Simulation summary

orthorhombic SrZrO₃ [Imma] by rigid-ion Morse (force field) → volume of the unit cell (Z = 4) 282.0 Å³
monoclinic AuTaO₄ [P2₁/m] by r2SCAN → unit cell volume (Z = 2) 153.1 Å³
tetragonal Ta₂WOs [P4/mmm] by r2SCAN → volume of the unit cell (Z = 1) 65.48 Å³, volume per atom 16.37 Å³
trigonal Hg₆S₃SeTe₂ [P3m1] by PET-OMat-S (machine-learned potential) → cell volume (Z = 1) 370.4 Å³
orthorhombic SiGe [Pmma] by GFN1-xTB (tight binding) → cell volume V (4 atoms) 92.40 Å³, volume per atom 23.10 Å³
cubic Mo₃Rh [Pm3̄n] by BEEF-vdW → cell volume V 124.3 Å³, number of formula units Z 2, volume per atom 15.54 Å³
orthorhombic PbB₄O₇ [Pmn2₁] by revPBE → unit cell volume (24 atoms) 216.5 Å³
monoclinic PbSnHgSe₃ [P2₁/m] by SevenNet-0 (machine-learned potential) → conventional cell volume (12 atoms) 373.9 Å³, volume per atom 31.16 Å³
ScInN2 [R-3m] by PBE → cell volume V (hexagonal axes) 148.0 Å³, number of atoms in the cell 12, volume per atom 12.34 Å³
orthorhombic RbGa₃C₅ [Amm2] by PBE → unit-cell volume 424.3 Å³, number of atoms in the cell 18, volume per atom 23.57 Å³
Sn4C2TeSe [P-6m2] by PBEsol+D3(BJ) → cell volume 153.3 Å³, number of formula units Z 1
KAsBrF3 [P-1] by r2SCAN → unit cell volume (Z = 2) 243.2 Å³
NaCuO [I4/mmm] by PBEsol → cell volume 359.1 Å³, number of formula units Z 8, volume per atom 14.96 Å³
cubic Ca₂CuSi [Fm3̄m] by TM → volume of the unit cell 347.3 Å³, number of formula units Z 4
Ba7Ti8O24 [Pm-3m] by r2SCAN+rVV10 → conventional cell volume 500.8 Å³, number of formula units Z 1
tetragonal LaGaO₃ [I4/mcm] by r2SCAN → unit cell volume (Z = 4) 235.0 Å³
α-alane (AlH₃) by PBE (remark: doubtful) → unit-cell volume (hexagonal axes) 206.9 Å³, number of atoms in the cell 24
cubic perovskite BaFeO₃ by MACE-MPA-0 (machine-learned potential) → cell volume (5 atoms) 65.38 Å³
hexagonal SnSSe [P6₃mc] by PBE+D3(BJ) → cell volume (6 atoms) 137.3 Å³, volume per atom 22.88 Å³
orthorhombic Ba₅In₄S₇Te₄ [Imm2] by MACE-MPA-0+D3(BJ) (machine-learned potential) → unit cell volume 1259 Å³, number of formula units Z 2
trigonal In₆NP₂As₃ [P3m1] by r2SCAN → cell volume 303.6 Å³, number of atoms in the cell 12
P2Se [P21/m] by r2SCAN+D3(BJ) → volume of the conventional unit cell (Z = 2) 126.3 Å³, volume per atom 21.05 Å³
rhombohedral AgTaO₃ [R3̄c] by r2SCAN → volume of the conventional unit cell (hexagonal axes, 30 atoms) 363.3 Å³
tetragonal InZr₂N₂ [P4/nmm] by r2SCAN → cell volume V (10 atoms) 153.9 Å³